Computed values

r2SCAN meta-GGA predicts that SnGeSi₄ [Imm2] (under 0.5 GPa pressure) (remark: without LO-TO splitting) has a highest phonon wavenumber at q = 0 (without LO–TO splitting) of 468 cm⁻¹.

r2SCAN meta-GGA predicts that Ta3Cu [Cmmm] (remark: without LO-TO splitting) has a highest phonon wavenumber at q = 0 (without LO–TO splitting) of 207 cm⁻¹.

HSE06 hybrid DFT gives GeSiC [P3̄m1] (remark: without LO-TO splitting) a highest phonon wavenumber at q = 0 (without LO–TO splitting) of 937 cm⁻¹.

r2SCAN+rVV10 gives C₄H₆O₆Zn [P2₁/c] (remark: without LO-TO splitting) a highest phonon wavenumber at q = 0 (without LO–TO splitting) of 3208 cm⁻¹.

DFT (PBEsol) gives Ru3Ge [Pm-3m] (remark: without LO-TO splitting) a highest phonon wavenumber at q = 0 (without LO–TO splitting) of 213 cm⁻¹.

r2SCAN meta-GGA gives Ag₃Ni₃O₄ [R3̄m] (remark: without LO-TO splitting) a highest phonon wavenumber at q = 0 (without LO–TO splitting) of 669 cm⁻¹.

r2SCAN meta-GGA predicts that TiSe₂O₆ [P2₁/c] (remark: without LO-TO splitting) has a highest phonon wavenumber at q = 0 (without LO–TO splitting) of 916 cm⁻¹.

r2SCAN meta-GGA gives MnZn₃Se₄ [P4̄3m] (remark: without LO-TO splitting) a highest phonon wavenumber at q = 0 (without LO–TO splitting) of 227 cm⁻¹.

vdW-DF3-opt2 predicts that Hg₂Mg₂Se₃Te [R3m] (remark: without LO-TO splitting) has a highest phonon wavenumber at q = 0 (without LO–TO splitting) of 300 cm⁻¹.

r2SCAN meta-GGA gives ZnCdMg₁₄O₁₆ [P4/mmm] (remark: without LO-TO splitting) a highest phonon wavenumber at q = 0 (without LO–TO splitting) of 650 cm⁻¹.

HSE06 hybrid DFT gives Cd3ZnSe3Te [Cm] (at 3 GPa) (remark: without LO-TO splitting) a highest phonon wavenumber at q = 0 (without LO–TO splitting) of 210 cm⁻¹.

r2SCAN meta-GGA predicts that CuAu [Pmma] (remark: without LO-TO splitting) has a highest phonon wavenumber at q = 0 (without LO–TO splitting) of 195 cm⁻¹.